DFT results

Within GW (G0W0@r²SCAN), LaYGeI2 (R3m) (start: r²SCAN) is found to have a calculated band gap E$_{g}$ of 0.87 eV. Within r²SCAN, NaAu$_{2}$Sn (Cmcm, orthorhombic) is found to have a V/N of 22.0 Å³/atom.